Computed values

SrS3 (P-421m) by MACE-MPA-0 (machine-learned potential) => volume of the unit cell (Z = 2) 189.6 Å³, volume per atom 23.71 Å³
Co2MnNb (Fm-3m) by r2SCAN meta-GGA => volume of the unit cell 212.0 Å³, number of formula units Z 4
NiNdSi (I41md) by r2SCAN meta-GGA => volume of the unit cell (Z = 4) 233.4 Å³, volume per atom 19.45 Å³
AlGaB2Sb4 (Pmm2) by rev-vdW-DF2 => volume of the unit cell 190.4 Å³, number of formula units Z 1